Computed values

Crystal; Symmetry; System; Method; Result
monoclinic K3FeO3 (11-1); C2/m; outermost layer K, subsurface K2O; r²SCAN+U; outward displacement of the outermost K atoms relative to the slab centre -0.21 Å
orthorhombic La2Zn2O5 (100); Pnma; outermost layer 2 O, subsurface O; DFT-r2SCAN; outward displacement of the outermost O atoms relative to the slab centre -0.15 Å
YMgCu2; P63/mmc; (10-11) surface, ending in half a plane of Mg over Y; DFT-r2SCAN; outward displacement of the outermost Mg atoms relative to the slab centre -0.26 Å
tetragonal Sc3Ir4Zn (110); P4/mmm; outermost layer Sc3Ir4Zn, subsurface Sc3Ir4Zn; DFT-r2SCAN; "outward displacement of the outermost Sc atoms relative to the slab centre 0.12 Å; outward displacement of the outermost Zn atoms relative to the slab centre 0.06 Å"
orthorhombic Sr2ZnO3 (100); Pnma; outermost layer Sr, subsurface O; DFT-r2SCAN; outward displacement of the outermost Sr atoms relative to the slab centre -0.26 Å
orthorhombic PuWC2 (101); Pnma; outermost layer Pu, subsurface C; DFT-r2SCAN; outward displacement of the outermost Pu atoms relative to the slab centre -0.06 Å
cubic SnWO4 (201); -; outermost layer O, subsurface O, Sn (out of SnO), O (out of SnO) and SnW; DFT-r2SCAN; outward displacement of the outermost O atoms relative to the slab centre -0.08 Å
cubic NbCoIrZn (100); F-43m; outermost layer half a plane of CoIr, subsurface NbZn; DFT-r2SCAN; "outward displacement of the outermost Co atoms relative to the slab centre -0.27 Å; outward displacement of the outermost Ir atoms relative to the slab centre -0.23 Å"